Calculated properties

Crystal	Space group	Theory	Conventional cell volume (hexagonal axes) [Å³]	Number of atoms in the cell
InCdGaO4	No. 160	MACE-MPA-0+D3(BJ) (machine-learned potential)	274.1	21